We ran r2SCAN+rVV10 on Cd1 K1 Tb1 Te3 (Cmcm) and found that its cell volume per atom is 34 Å³ per atom.